crystal	symmetry	theory	remark	total magnetic moment [μB/formula unit]
Co2VGe2	I4/mmm, tetragonal	MS-PBEl	another spin order may be lower	2.60
W6CoPt	P4/mmm, tetragonal	r2SCAN	another spin order may be lower	1.22
Cs2Cr3Hf4Si3O24	C2, monoclinic	r2SCAN	-	0.00
ScCoGa	P63/mmc, hexagonal	r2SCAN	-	0.00
V3NiSb5	Cmc21, orthorhombic	r2SCAN+rVV10	-	0.00
MgHfRe2Fe2	Pm, monoclinic	PBEsol	another spin order may be lower	1.74
Sc2Ni2AsP	Pmn21	r2SCAN	-	0.00
Sm3TaN4	C2/c, monoclinic	r2SCAN	4f moments left out	0.00
La4Nb2N7	P4/mmm, tetragonal	r2SCAN	-	0.00
Y2Mn2CoGa	C2/m	r2SCAN	-	7.16
CuGeTeO6	C2, monoclinic	r2SCAN	-	0.00
SrPdPuSe3	Cmcm	r2SCAN	-	4.01
Mg4HgO5	I4/m, tetragonal	r2SCAN+rVV10	-	0.00
CaSO4	P6222	r2SCAN	-	0.00
NaSc2Zr2C3Cl2	R-3m, rhombohedral	r2SCAN+rVV10	-	0.00
NiPdPt2O6	Pbam, orthorhombic	r2SCAN+U	-	0.00